Simulation summary

| Compound | Space group | Theory | Remark | Pugh's ductility index (B/G) | Longitudinal speed of sound [km/s] | Transverse acoustic velocity [km/s] | Average elastic wave velocity vm [km/s] | Debye characteristic temperature [K] | Minimum lattice thermal conductivity κ_min [W/(m·K)] |
|---|---|---|---|---|---|---|---|---|---|
| Zr2ScBa3O9 | P-3m1, No. 164 | r2SCAN meta-GGA | metallic, and in good metals electrons carry most of the heat | 1.73 | 6.69 | 3.82 | 4.25 | 515 | 1.3 |
| ScGdSi | I4/mmm, No. 139 | r2SCAN meta-GGA | metallic, and in good metals electrons carry most of the heat | 1.44 | 5.14 | 3.09 | 3.42 | 357 | 0.77 |
| Ni6RuPt | P4/mmm | r2SCAN meta-GGA | metallic, and in good metals electrons carry most of the heat | 2.31 | 5.51 | 2.89 | 3.23 | 423 | 1.2 |
| VMg5O6 | C2/m, No. 12 | r2SCAN+U | - | 1.32 | 9.33 | 5.73 | 6.33 | 891 | 2.6 |
| AuNi2Sc2 | P4/mbm, No. 127 | r2SCAN meta-GGA | metallic, and in good metals electrons carry most of the heat | 3.05 | 4.59 | 2.19 | 2.47 | 291 | 0.79 |
| Zn2Na2Si2O7 | Ama2, No. 40 | r2SCAN meta-GGA | - | 1.72 | 5.91 | 3.39 | 3.76 | 485 | 1.3 |
| LaZrNbN3 | P21/m | r2SCAN meta-GGA | metallic, and in good metals electrons carry most of the heat | 1.85 | 7.04 | 3.94 | 4.39 | 550 | 1.5 |
| Ni2CaSrAs2 | P-3m1, No. 164 | r2SCAN meta-GGA | metallic, and in good metals electrons carry most of the heat | 1.92 | 4.97 | 2.75 | 3.07 | 334 | 0.78 |
| GaZn2Sr4 | R-3m, No. 166 | r2SCAN meta-GGA | metallic, and in good metals electrons carry most of the heat | 1.52 | 3.28 | 1.94 | 2.15 | 198 | 0.38 |
| Sr2NiCu | P63/mmc | r2SCAN+rVV10 | metallic, and in good metals electrons carry most of the heat | 2.39 | 3.20 | 1.66 | 1.86 | 179 | 0.38 |
| Mg5La6Ca | Cmmm, No. 65 | r2SCAN meta-GGA | metallic, and in good metals electrons carry most of the heat | 1.74 | 3.64 | 2.07 | 2.30 | 215 | 0.42 |
| Zr2Pd2AlSb | I-42d | r2SCAN meta-GGA | - | 2.14 | 5.34 | 2.87 | 3.20 | 347 | 0.82 |
| Bi2IrZr3Hf3 | P-62m, No. 189 | r2SCAN meta-GGA | metallic, and in good metals electrons carry most of the heat | 1.90 | 4.18 | 2.33 | 2.59 | 274 | 0.62 |
| SnPtS3 | Pnma, No. 62 | r2SCAN+rVV10 | - | 1.70 | 3.30 | 1.89 | 2.10 | 228 | 0.52 |
| ZrAgAu | P21/m | r2SCAN meta-GGA | metallic, and in good metals electrons carry most of the heat | 4.09 | 3.92 | 1.68 | 1.90 | 213 | 0.58 |
| Pt3P2S8 | P-3m1, No. 164 | r2SCAN+rVV10 | - | 1.81 | 2.52 | 1.42 | 1.58 | 164 | 0.36 |
| Sn6Pd5Mg4 | R3m, No. 160 | r2SCAN meta-GGA | metallic, and in good metals electrons carry most of the heat | 2.92 | 4.25 | 2.06 | 2.31 | 249 | 0.61 |
| Ga3NiSr3 | C2/m, No. 12 | r2SCAN meta-GGA | metallic, and in good metals electrons carry most of the heat | 2.31 | 3.50 | 1.83 | 2.05 | 204 | 0.45 |
| PtNb2S6 | C2/m, No. 12 | r2SCAN+rVV10 | metallic, and in good metals electrons carry most of the heat | 1.70 | 3.99 | 2.29 | 2.54 | 282 | 0.66 |
| Fe2Sb3Te | Pm, No. 6 | r2SCAN meta-GGA | metallic, and in good metals electrons carry most of the heat | 1.19 | 4.27 | 2.69 | 2.96 | 319 | 0.70 |
| Ga4AgCa5 | P4/mmm, No. 123 | r2SCAN meta-GGA | metallic, and in good metals electrons carry most of the heat | 1.53 | 4.43 | 2.62 | 2.90 | 298 | 0.64 |